First-principles data

Formula, Symmetry, System, Functional, Remark, Result, expt.
La2Mg3Ge3, Im-3m, no spin, r2SCAN, -, density ρ 4.78 g/cm3; atomisation energy per atom 3.45 eV/atom; DOS at the Fermi level 0.562 per eV per atom, -
ordered Mg0.2Cd0.8Se, I-4, -, r2SCAN+rVV10, -, B/G 3.57; longitudinal wave velocity 3.76 km s⁻¹; vt 1.70 km s⁻¹; mean sound velocity vm 1.91 km s⁻¹; Debye temperature 188 K; κ_min 0.43 W/m·K, -
FeNi, Pmma, -, r2SCAN, -, average QTAIM atomic volume of Fe 10.7 Å^3; average QTAIM atomic volume of Ni 11.8 Å^3, -
lecontite (NH4NaSO4·2H2O), -, -, r2SCAN and r2SCAN+rVV10, -, refractive index for light polarized along the a axis 1.454; nb 1.477; refractive index for polarisation parallel to the c-axis 1.478, "refractive index 1.452 (lecontite, at 589 nm, middle principal value)"
CsRbInBr5, Pmmm, -, PBEsol+D3(BJ), doubtful, mh* (harmonic average over directions) 0.939 m₀, -
TaCrC, P3m1, -, PBEsol, -, K0 258 GPa, -
ordered Sc0.25Ga0.5Al0.25N, P-4m2, -2% biaxial strain in the (110) plane, r2SCAN, -, a-axis lattice constant 3.236 Å; cell parameter along the c axis 8.942 Å; density ρ 4.747 g/cm3; avg. NN distance rNN 1.947 Å; minimum first-shell distance around N 1.896 Å; distance from N to its farthest first-shell neighbor 2.060 Å, -
Hf3Cu4Sn4, I-42m, -, r2SCAN, -, absorptive part of the interband relative permittivity at 0.5 eV 0.18; absorptive part of the interband relative permittivity at 0.75 eV 5.5; absorptive part of the interband relative permittivity at 1 eV 17; absorptive part of the interband relative permittivity at 1.25 eV 25; absorptive part of the interband relative permittivity at 1.5 eV 29; absorptive part of the interband relative permittivity at 2 eV 22, -
SrTiF6, R-3m, -, r2SCAN shifted to the HSE06 gap, -, refractive index extrapolated to infinite wavelength 1.59; electronic dielectric constant 2.52; index of refraction n for 589 nm light 1.60; long-wavelength birefringence 0.031; birefringence at 589 nm 0.032; Abbe no. 55, -
BaZnPb, P63/mmc, p-type transport, r2SCAN + SOC, "The undoped crystal's own electrons and holes change the coefficient by 10 μV/K or more up to 10²⁰ per cm³ at 300 K, up to 10²⁰ at 600 K and up to 10²¹ at 900 K, and the second set's often at heavier doping and lower temperature too. Those values, of which some even have their sign reversed, hang on the overlap, and on giving electrons and holes the same relaxation time. r2SCAN can close a real gap", Seebeck coefficient at 900 K and a carrier concentration of 1e+18 cm⁻³ -53 uV/K; Seebeck coefficient at 900 K and a carrier concentration of 1e+19 cm⁻³ -52 uV/K; Seebeck coefficient at 900 K and a carrier concentration of 1e+20 cm⁻³ -43 uV/K; Seebeck coefficient at 900 K and a carrier concentration of 1e+21 cm⁻³ 46 uV/K, -
zincblende Ge0.5Si0.5, F-43m, "point defect P_i, in the growth that favours it most", r2SCAN with HSE06 band edges, -, charge-state +1 formation energy (EF at the VB maximum) 3.38 eV; charge-state 0 formation energy (EF at the VB maximum) 3.91 eV; charge-state -1 formation energy (EF at the VB maximum) 4.47 eV, -
ordered GaSe0.5S0.5, P-3m1, -, r2SCAN+rVV10, -, K0 34 GPa, -
ordered Sc0.25Ga0.25Al0.5N, P4mm, -, PBEsol, -, formation energy per atom -1.19 eV/atom, -
BaCa(BO3)F, Cm, -, r2SCAN, signs depend on the cell's orientation, r23 Pockels coefficient 2.60 pm/V; r13 Pockels coefficient -1.40 pm/V; r51 Pockels coefficient -1.22 pm/V; r33 Pockels coefficient 0.66 pm/V; r31 Pockels coefficient 0.57 pm/V; r62 Pockels coefficient 0.56 pm/V, -
Cu2MgSn3S8, R-3m, -, r2SCAN, -, Cu root mean square displacement (1D RMSD) at 298 K 0.140 Å; Mg root mean square displacement (1D RMSD) at 298 K 0.100 Å; Sn root mean square displacement (1D RMSD) at 298 K 0.088 Å; S root mean square displacement (1D RMSD) at 298 K 0.086 Å, -
CaCdC4N4S4, C2, -, r2SCAN, -, V/N 19.6 Å³/atom, -